Simulation summary

DFT-r2SCAN gives Au$_{5}$Al [C2/m] a unit-cell volume of 205.3 Å³ and a number of atoms in the cell of 12.